First-principles data

| compound | space group | system | theory | remark | result |
|---|---|---|---|---|---|
| AgY2PSe2 | P-3m1 | - | r2SCAN meta-GGA | - | crystal density 5.53 g/cm3; energy relative to the most stable decomposition products 96 meV per atom; cohesive energy per atom 4.80 eV atom⁻¹ |
| In2PSb | P-4m2 | neutral In-on-Sb antisite, 32-atom cell, from the pure elements | DFT-LDA | doubtful: it includes the strain energy of another functional's geometry | energy of formation 1.4 eV |